Ti₂MnAu (P4/mmm, tetragonal) by r²SCAN + SOC → magnetic anisotropy constant 1.96 MJ/m³, magnetic anisotropy energy 0.79 meV per magnetic atom
CrTiN₂ (R3̄m, rhombohedral) by r²SCAN + SOC → magnetic anisotropy constant -0.41 MJ/m³, magnetic anisotropy energy -0.094 meV per magnetic atom, spin magnetisation 0.65 T
BaMn₂O₃ (Immm, orthorhombic) by r²SCAN + SOC → magnetic anisotropy constant 0.53 MJ/m³, magnetic anisotropy energy 0.14 meV per magnetic atom
Ni₂RhPt (I4/mmm, tetragonal) by r²SCAN + SOC → magnetic anisotropy constant 5.74 MJ/m³, magnetic anisotropy energy 0.61 meV per magnetic atom, magnetic anisotropy field 21 T, magnetic hardness parameter 3.85, bound on the energy product 97 kJ/m³, spin magnetisation 0.70 T
VFe2 (I4/mmm) by r²SCAN + SOC → magnetic anisotropy constant -1.09 MJ/m³, magnetic anisotropy energy -0.083 meV per magnetic atom, spin magnetisation 1.09 T
FeRuRh₆ (P4/mmm, tetragonal) by r²SCAN + SOC → magnetic anisotropy constant 0.19 MJ/m³, magnetic anisotropy energy 0.13 meV per magnetic atom
CrFeSi (Cmmm, orthorhombic) by r²SCAN + SOC → magnetic anisotropy constant 0.69 MJ/m³, magnetic anisotropy energy 0.071 meV per magnetic atom
Co14NiPt (Amm2) by r²SCAN + SOC → magnetic anisotropy constant 1.05 MJ/m³, magnetic anisotropy energy 0.077 meV per magnetic atom, magnetic anisotropy field 1.5 T, magnetic hardness parameter 0.66, bound on the energy product 608 kJ/m³, spin magnetisation 1.75 T
FeRhPt₂ (Cmmm, orthorhombic) by r²SCAN + SOC → magnetic anisotropy constant 1.29 MJ/m³, magnetic anisotropy energy 0.46 meV per magnetic atom, magnetic anisotropy field 3.6 T, magnetic hardness parameter 1.41, bound on the energy product 161 kJ/m³, spin magnetisation 0.90 T
FeMoCl₆ (P3̄1c, trigonal) by r²SCAN + SOC → magnetic anisotropy constant 0.11 MJ/m³, magnetic anisotropy energy 0.066 meV per magnetic atom
NaTiSe₂ (R3̄m, rhombohedral) by r²SCAN + SOC → magnetic anisotropy constant 0.11 MJ/m³, magnetic anisotropy energy 0.058 meV per magnetic atom
NbCoRu2 (P4/mmm) by r²SCAN + SOC → magnetic anisotropy constant 0.34 MJ/m³, magnetic anisotropy energy 0.12 meV per magnetic atom
LaCoRhP₂ (I4̄m2, tetragonal) by r²SCAN + SOC → magnetic anisotropy constant 0.12 MJ/m³, magnetic anisotropy energy 0.064 meV per magnetic atom
MgMnV₄O₁₂ (C2, monoclinic) by r²SCAN + SOC → magnetic anisotropy constant 0.032 MJ/m³, magnetic anisotropy energy 0.048 meV per magnetic atom, spin magnetisation 0.24 T
La₃CoTe (P6₃/m, hexagonal) by r²SCAN + SOC → magnetic anisotropy constant -0.83 MJ/m³, magnetic anisotropy energy -0.74 meV per magnetic atom, spin magnetisation 0.23 T
KMnSb (P4/nmm, tetragonal) by r²SCAN + SOC → magnetic anisotropy constant 0.80 MJ/m³, magnetic anisotropy energy 0.43 meV per magnetic atom